First-principles data

[r2SCAN] tetragonal TlPt₅Si (P4/mmm): plasma frequency = 4.6 eV, root mean square electron velocity on the Fermi surface = 0.54 ×10⁶ m/s, N_↑(E_F) + N_↓(E_F) = 0.45 per eV per atom, EPC constant λ = 0.34, electron–phonon transport coupling constant λ_tr = 0.35, energy below which phonons contribute 50% of the transport coupling constant λ_tr = 8.9 meV
[PBEsol] Fe2Co4AlSi (R-3m): majority-spin plasma energy = 5.3 eV, majority-spin DOS at E_F = 0.19 per eV per atom, electron-phonon coupling strength in the majority-spin channel = 0.17, majority-spin transport electron-phonon coupling constant = 0.18, plasma frequency of the minority-spin carriers = 1.5 eV, N(E_F) for minority spin = 0.16 per eV per atom